Within WC, monoclinic VNaO₂ in #13 is found to have a magnetic moment of 0.00 μB per formula unit.
Within DFT-PBE, orthorhombic Cr₂VCs₃F₁₂ in #38 (remark: another spin order may be lower) is found to have a magnetic moment of 8.00 μB per formula unit.
Within DFT-r2SCAN, monoclinic Si₁₄CP₁₂H₄ in #8 is found to have a magnetic moment of 0.00 μB per formula unit.
Sr16MoSi7O32 in P1 was studied in DFT-PBEsol, where its magnetic moment equals 0.00 μB per formula unit.
Within DFT-r2SCAN, Tm5Pd2Sb in I4/mcm (remark: 4f moments left out) is found to have a magnetic moment of 0.00 μB per formula unit.
monoclinic CoFeSi₂ in #11 was studied in DFT-r2SCAN, where its magnetic moment equals 0.00 μB per formula unit.
Within r2SCAN+rVV10, trigonal Sc₃C₂Cl in #164 is found to have a magnetic moment of 0.00 μB per formula unit.
A-type Ce₂O₃ was studied in BLYP, where its magnetic moment equals 2.0 μB per formula unit.
tetragonal Cd₃Li₂SiAs₄ in #111 was studied in DFT-r2SCAN, where its magnetic moment equals 0.00 μB per formula unit.
trigonal Nd₂O₃ in #164 was studied in r2SCAN+rVV10 (remark: 4f moments left out), where its magnetic moment equals 0.00 μB per formula unit.
Within r2SCAN+rVV10, monoclinic BiHSe₂O₆ in #9 is found to have a magnetic moment of 0.00 μB per formula unit.
Ir3Ge7-type Mo₃Sb₇ was studied in vdW-DF-cx, where its magnetic moment equals 0.00 μB per formula unit.
orthorhombic SnMg₃Cs₂P₄ in #72 was studied in DFT-r2SCAN, where its magnetic moment equals 0.00 μB per formula unit.
Within DFT-PBE, RhPb in P6/mmm is found to have a magnetic moment of 0.00 μB per formula unit.
tetragonal ZnNd₄S₃ in #139 was studied in DFT-r2SCAN (remark: 4f moments left out), where its magnetic moment equals 0.00 μB per formula unit.
Within DFT-r2SCAN, rhombohedral Sc₂CO in #166 is found to have a magnetic moment of 0.00 μB per formula unit.
hexagonal CoWGe in #189 was studied in DFT-r2SCAN (remark: another spin order may be lower), where its magnetic moment equals 1.49 μB per formula unit.
rhombohedral Co₁₁LiO₁₇ in #160 was studied in DFT-r2SCAN (remark: another spin order may be lower), where its magnetic moment equals 6.24 μB per formula unit.
Within HSEsol, KAuSe2 in P4/mbm is found to have a magnetic moment of 0.00 μB per formula unit.
Mn2PtTe3I2 in P-3m1 was studied in r2SCAN+rVV10, where its magnetic moment equals 0.00 μB per formula unit.
Within HSE12, triclinic CoFeBa₆C₈ in #2 (remark: another spin order may be lower) is found to have a magnetic moment of 1.34 μB per formula unit.
Within r2SCAN+D4, orthorhombic LaSb₃Se₆ in #26 is found to have a magnetic moment of 0.00 μB per formula unit.
Ce2CO in I41/amd was studied in DFT-r2SCAN, where its magnetic moment equals 1.4 μB per formula unit.
BeMnAl2O6 in Pmn21 was studied in r2SCAN+U (remark: the magnetic order is undecided), where its magnetic moment equals 3.0 μB per formula unit.